Computed values

Formula, Space group, Functional, Result
ilmenite zinc metastannate, -, MACE-MPA-0 (machine-learned potential), "conventional cell volume (hexagonal axes, 30 atoms) 356.7 Å³; volume per atom 11.89 Å³"
HfIrSn, "P-62c, no. 190", DFT-PBE, volume of the unit cell 346.1 Å³; number of atoms in the cell 18; volume per atom 19.23 Å³
BaCaY2O8, "Cm, no. 8", MACE-MPA-0 (machine-learned potential), unit-cell volume 373.5 Å³; number of formula units Z 2
Hf2TiCN2, "P-3m1, no. 164", PET-OMat-S (machine-learned potential), unit cell volume (6 atoms) 67.90 Å³
ZnCr3O(PO4)3, "P21/m, no. 11", r2SCAN+U, conventional cell volume 462.0 Å³; number of formula units Z 2
TaCr2Mn, F-43m, MACE-MPA-0 (machine-learned potential), unit-cell volume 212.5 Å³; number of atoms in the cell 16; volume per atom 13.28 Å³
TaMoCoRh, "Pmmm, no. 47", PET-OMat-S (machine-learned potential), cell volume V (4 atoms) 57.83 Å³; volume per atom 14.46 Å³
Ba2HgO3, R-3m, PET-OMat-S+D3(BJ) (machine-learned potential), "cell volume V (hexagonal axes, 18 atoms) 416.7 Å³"